Simulation summary

When Al2Os [I4/mmm] is calculated with optB86b-vdW, the unit cell volume is 83.64 Å³ and the number of atoms in the cell is 6.
We ran WC on Ga3Al3As4P2 [Cm] and found that its cell volume V is 534.4 Å³ and its number of formula units Z is 2.